Computed values

r2SCAN+rVV10 gives Ce1 Sb3 V1 (Pbcm, #57) a plasma frequency of 2.50 eV, an rms Fermi velocity ⟨v_F²⟩^(1/2) of 3.47 ×10⁵ m/s, a ρ0λ product of 34.1 ×10⁻¹⁶ Ω m², a minimum plasma frequency of 0.68 eV, a largest principal plasma frequency of 3.06 eV and a product of resistivity and electron mean free path along the most favourable axis of 23.2 ×10⁻¹⁶ Ω m².

PET-OMat-S (machine-learned potential) predicts that Heusler FeCo₂Ge (Fm-3m, #225) has a minimum optical phonon frequency ω_min at the Γ point (imaginary modes negative) of 194.0 cm⁻¹.

r2SCAN+SOC gives As1 Ru1 Sb1 (Pmn2₁, #31) (remark: The undoped crystal's own electrons and holes change the coefficient by 10 μV/K or more up to 10¹⁹ per cm³ at 600 K and up to 10²⁰ at 900 K, and the second set's often at heavier doping and lower temperature too. Those values hang on the gap, and on giving electrons and holes the same relaxation time. r2SCAN usually makes a gap too narrow. HSE06 gives these bands a gap of 0.72 eV) a σ/τ (undoped, 300 K) of 0.0021 ×10¹⁸ per Ω m s, a σ/τ (undoped, 600 K) of 0.27 ×10¹⁸ per Ω m s and a σ/τ (undoped, 900 K) of 1.9 ×10¹⁸ per Ω m s.

r2SCAN+rVV10 with HSE06 band edges predicts that LuPd(111) [Pm-3m] on a bismuth diselenide (100) [C2/m] substrate (remark: this method failed a lab check: a barrier's change between two metals on one substrate) has a p-type Schottky barrier of 0.895 eV.

r2SCAN+U shifted to the HSE06 gap predicts that O8 P2 Rb2 V1 (Pnma, #62) has a direct absorption onset at α = 1 μm⁻¹ of 4.58 eV, a computed excess of the optical onset over the energy gap of 0.13 eV, a direct absorption onset at α = 10 μm⁻¹ of 6.92 eV, an α_dir(589 nm) of 0.00 per μm and a theoretical maximum power conversion efficiency of a 0.5 μm thick solar cell from direct absorption of 0.0 %.

r2SCAN shifted to the HSE06 gap gives Bi1 O6 Rh1 Sr2 (C2/m, #12) a RI (long-wavelength limit) of 3.17, a high-frequency dielectric constant of 10.0, a real refractive index (589 nm) of 3.15, a long-wavelength Δn of 0.289, a birefringence value (Δn) at λ = 589 nm of 0.928 and a direct absorption onset at α = 1 μm⁻¹ of 1.38 eV.

r2SCAN gives Au1 B1 Se2 (I-42d, #122) a theoretical density of 7.995 g/cm³, a mean nearest-neighbour distance of 2.222 angstrom, an a of 5.641 angstrom, a unit-cell parameter c of 9.548 angstrom and an average Au-site bond length (4 nearest neighbors) of 2.600 angstrom.

r2SCAN gives Al3 Co2 Rh1 (P4/mmm, #123) an Im ε_inter at ħω = 0.5 eV of 48, an Im ε_inter at ħω = 0.75 eV of 32, an Im ε_inter at ħω = 1 eV of 23, an Im ε_inter at ħω = 1.25 eV of 21, an Im ε_inter at ħω = 1.5 eV of 18 and an Im ε_inter at ħω = 2 eV of 15.

r2SCAN gives scheelite-type CsTcO₄ a first-order pressure coefficient of the electronic gap of -25.2 meV/GPa, a computed volume deformation potential of the band gap aV of 0.46 eV, a computed logarithmic volume derivative of the minimum direct bandgap of 0.34 eV and a bulk modulus of 18.2 GPa.

r2SCAN predicts that Ba2Rh2Ga3 (C2/m) has a DOS at the Fermi level of 0.47 per eV per atom.

r2SCAN+SOC gives Ga1 Ni5 (C2/m, #12) a dimensionless magnetic hardness (κ) of 2.03, a theoretical limit of the magnetic energy product (BH)_max of 36 kJ/m³ and a total spin magnetisation (μ₀M_spin) of 0.42 T.

r2SCAN predicts that BiBO3 (P21/c) (at 300 K) has a phononic part of the thermal conductivity of 2.1 W m⁻¹ K⁻¹, an isotopically pure κph of 2.1 W m⁻¹ K⁻¹, a κph with boundary scattering for 100 nm grains of 1.7 W m⁻¹ K⁻¹, a thermal diffusivity of the lattice of 0.97 mm²/s, a CV of 2.13 MJ/(m³ K) and a heat-capacity-weighted anharmonic linewidth (% of frequency) of 3.4.

HSE06 gives the H-F pair (Hᵢ–F_O) in tetragonal SnO a total magnetisation (charge state +2) of 0 Bohr magnetons and a total magnetisation (charge state 0) of 0 Bohr magnetons.

PBEsol gives the Al1 Nb6 Sb1 (100) surface (Pm-3, #200) a surface energy per unit area of 2.2 J/m2.

r2SCAN predicts that Cr2 Ir3 Ti1 (P6₃/mmc, #194) has a theoretical density of 14.30 g/cm³, an energy relative to competing phases of 249 meV atom⁻¹, an atomisation energy per atom of 5.78 eV atom⁻¹ and a density of states at the Fermi level of 0.85 per eV per atom.

r2SCAN+SOC predicts that p-type conduction in Ba1 P4 Te2 (Pnma, #62) (remark: The undoped crystal's own electrons and holes change the coefficient by 10 μV/K or more up to 10¹⁸ per cm³ at 900 K, and the second set's often at heavier doping and lower temperature too. Those values hang on the gap, and on giving electrons and holes the same relaxation time. r2SCAN usually makes a gap too narrow. HSE06 gives these bands a gap of 1.64 eV) has a peak thermoelectric power factor per relaxation time at 300 K of 11 ×10¹⁰ W/(m K² s), a peak thermoelectric power factor per relaxation time at 600 K of 16 ×10¹⁰ W/(m K² s) and a peak thermoelectric power factor per relaxation time at 900 K of 16 ×10¹⁰ W/(m K² s).

r2SCAN+U gives TiNb3(PO4)6 (P1) an energy above hull (E_hull) of 0.0 meV atom⁻¹ and a theoretical density of 3.07 g/cm³.

r2SCAN+U predicts that Ag1 Co1 F6 Ir1 (P-31c, #163) has an energy above hull (E_hull) of 53 meV atom⁻¹, a theoretical density of 6.08 g/cm³ and a DFT+SOC formation energy of -1.733 eV atom⁻¹.

HSE06 gives a C-for-Y substitution in amorphous Y₄₀O₆₀ (remark: this method failed its lab check; a learned potential made the glass) a σ of ε(+1/0) − E_VBM over sites of 0.45 eV, a σ of ε(0/-1) − E_VBM over sites of 0.37 eV and a σ of ε(+1/-1) − E_VBM over sites of 0.14 eV.

r2SCAN gives Al20 Cr2 Yb1 (Fd-3m, #227) an unsigned on-site spin magnetic moment (Cr, w/ SOC) of 1.70 Bohr magnetons and a total spin magnetization with SOC of 3.26 μB per formula unit.

SevenNet-0 (machine-learned potential) predicts that Co1 Cr1 Ir1 Sn1 (F-43m, #216) has an average volume per atom of 15 Å3/atom.

r2SCAN predicts that cubic Mg₂Si has a wavenumber shift per unit pressure of the highest-lying mode of 9.0 cm-1/GPa, a −∂ln ν/∂ln V for the topmost phonon mode of 1.84, a lowest mode Grüneisen parameter γi, excluding modes below 50 cm-1 of 1.31 and a modulus of volume elasticity of 58 GPa. When it is measured, the bulk modulus is 55 GPa.

r2SCAN gives Ca4 Sc1 Sn3 (I4/mcm, #140) a bare Drude plasma energy of 2.21 eV, a smallest eigenvalue of the unscreened plasma frequency tensor of 0.48 eV, a lowest plasmon frequency of 12.16 eV, a threshold photon energy ħω_ib for interband absorption of 0.44 eV, a solar energy absorption of an opaque layer of 54 % and a luminous transmittance of a 10 nm thick film of 24 %.

r2SCAN predicts that Al9 Ba1 Fe2 (P6/mmm, #191) has a formation enthalpy of -0.3 eV atom⁻¹.